DFT results

## NbW3Se6Te2 [Pm]
PBE+D3(BJ) results
volume of the conventional unit cell (12 atoms): 255.2 Å³

## BaPt3B2 [P6/mmm]
GGA-PBE results
conventional cell volume (6 atoms): 91.92 Å³

## titanium oxybromide [#59]
PBE+D3(BJ) results
unit-cell volume: 106.2 Å³
number of atoms in the cell: 6

## In$_{2}$Bi$_{3}$Sb [#187]
DFT-LDA results
remark: doubtful: the k-mesh, or the interpolation on it, may be too coarse
unit cell volume: 171.7 Å³
number of atoms in the cell: 6
volume per atom: 28.62 Å³

## Sn$_{5}$Ge$_{4}$Si [#160]
GGA-PBEsol results
unit cell volume (hexagonal axes): 850.3 Å³
number of formula units Z: 3
volume per atom: 28.34 Å³

## AcBiTe [#62]
r²SCAN results
volume of the conventional unit cell: 432.6 Å³
number of atoms in the cell: 12

## PtPd$_{2}$RuSi$_{4}$ [#6]
SevenNet-l3i5 (machine-learned potential) results
unit cell volume: 118.3 Å³
number of formula units Z: 1
volume per atom: 14.78 Å³

## Tl$_{2}$BiAsSnS$_{6}$ [#143]
DFT-LDA results
volume of the unit cell (11 atoms): 275.2 Å³